We ran MACE-MPA-0 (machine-learned potential) on simple cubic Ge and found that its unit-cell volume is 19.93 Å³, its number of atoms in the cell is 1 and its volume per atom is 19.93 Å³. We ran HSE on Na2GeMoN4 [I-4] and found that its unit-cell volume (16 atoms) is 226.4 Å³. When intermetallic NaAg2 [Fd-3m] is calculated with vdW-DF-cx, the unit-cell volume is 489.2 Å³ and the number of formula units Z is 8. When Ca3Hf2ZrBi6 [C2/m] is calculated with r²SCAN, the unit-cell volume is 716.4 Å³ and the number of formula units Z is 2. When TeO2 [P21/c] is calculated with r2SCAN+D4, the unit-cell volume is 189.7 Å³ and the number of formula units Z is 4. When the ruthenium nickel silicide RuNi4Si10 [R-3m] is calculated with GGA-PBEsol, the unit-cell volume (hexagonal axes, 45 atoms) is 601.3 Å³ and the volume per atom is 13.36 Å³. When the gold aluminum phosphide Au6AlP3 [P-3m1] is calculated with r2SCAN+rVV10, the unit-cell volume (Z = 1) is 171.4 Å³ and the volume per atom is 17.14 Å³. We ran r2SCAN+U on inverse spinel NiFe2O4 [Imma] and found that its unit-cell volume is 291.8 Å³, its number of formula units Z is 4 and its volume per atom is 10.42 Å³. When the magnesium zinc oxide MgZnO2 [Cmmm] is calculated with r²SCAN, the unit-cell volume is 197.3 Å³ and the number of atoms in the cell is 16. When W3MoS6Se2 [Imm2] is calculated with PBE+D3(BJ), the unit-cell volume (24 atoms) is 432.6 Å³ and the volume per atom is 18.03 Å³. We ran PET-OMAD-S (machine-learned potential) on the tin platinum sulfide SnPtS4 [Imma] and found that its unit-cell volume is 524.6 Å³ and its number of formula units Z is 4. We ran DFT-LDA on TiSiGe [C2/m] and found that its unit-cell volume is 347.0 Å³ and its number of atoms in the cell is 24.